- K2Na2BaSb2 (R-3m), element: Ba: r²SCAN, harmonic ratio of upper to lower edge energy of the lowest-energy phonon gap with the r2SCAN meta-GGA (taken as 1 if gapless) 1.3, E_ZPE (r2SCAN) 18.5 meV atom⁻¹, entropy of lattice vibrations at 298 K at the r2SCAN level 329.0 J/(mol K), centroid of the Ba-projected phonon DOS calculated with r2SCAN 63 cm^-1, r²SCAN average force constant of barium 41 N/m
- ScNiSi2 (Cmcm), element: Ni: r²SCAN, harmonic ratio of upper to lower edge energy of the lowest-energy phonon gap with the r2SCAN meta-GGA (taken as 1 if gapless) 1.14, E_ZPE (r2SCAN) 47.6 meV atom⁻¹, entropy of lattice vibrations at 298 K at the r2SCAN level 95.6 J/(mol K), centroid of the Ni-projected phonon DOS calculated with r2SCAN 216 cm^-1, r²SCAN average force constant of nickel 193 N/m, single-axis r.m.s. atomic displacement √⟨u²⟩ of Ni at T = 0 K (r2SCAN meta-GGA) 0.0403 Å
- LiCl·6H2O (C2): r²SCAN+D3, harmonic ratio of upper to lower edge energy of the lowest-energy phonon gap with the r2SCAN meta-GGA (taken as 1 if gapless) 1.48, E_ZPE (r2SCAN) 216.3 meV atom⁻¹, entropy of lattice vibrations at 298 K at the r2SCAN level 266 J/(mol K), r²SCAN-calculated harmonic lattice heat capacity Cv at 298 K 248 J/(mol K)
- Pt2InSb (P-6m2): r²SCAN, harmonic ratio of upper to lower edge energy of the lowest-energy phonon gap with the r2SCAN meta-GGA (taken as 1 if gapless) 1, E_ZPE (r2SCAN) 21.2 meV atom⁻¹, entropy of lattice vibrations at 298 K at the r2SCAN level 168.8 J/(mol K)
- Li2PbGeS4 (P4_122): r²SCAN, harmonic ratio of upper to lower edge energy of the lowest-energy phonon gap with the r2SCAN meta-GGA (taken as 1 if gapless) 1, E_ZPE (r2SCAN) 33.7 meV atom⁻¹, entropy of lattice vibrations at 298 K at the r2SCAN level 264.8 J/(mol K)
- LiVN2 (Pna2_1): r²SCAN, harmonic ratio of upper to lower edge energy of the lowest-energy phonon gap with the r2SCAN meta-GGA (taken as 1 if gapless) 1.22, E_ZPE (r2SCAN) 80.6 meV atom⁻¹, entropy of lattice vibrations at 298 K at the r2SCAN level 59.2 J/(mol K)
- PdCl2 (C2/m): r²SCAN+rVV10, harmonic ratio of upper to lower edge energy of the lowest-energy phonon gap with the r2SCAN meta-GGA (taken as 1 if gapless) 1.33, E_ZPE (r2SCAN) 35.1 meV atom⁻¹, entropy of lattice vibrations at 298 K at the r2SCAN level 101.7 J/(mol K) [measured: PdCl2 (orthorhombic, Pnnm): standard entropy = 24.8 cal/(mol K) (298 K)]
- Mg3W2TeO12 (P2/c), element: Te: r²SCAN, harmonic ratio of upper to lower edge energy of the lowest-energy phonon gap with the r2SCAN meta-GGA (taken as 1 if gapless) 1.02, E_ZPE (r2SCAN) 77.1 meV atom⁻¹, entropy of lattice vibrations at 298 K at the r2SCAN level 292 J/(mol K), centroid of the Te-projected phonon DOS calculated with r2SCAN 258 cm^-1, r²SCAN average force constant of tellurium 755 N/m, single-axis r.m.s. atomic displacement √⟨u²⟩ of Te at T = 0 K (r2SCAN meta-GGA) 0.0278 Å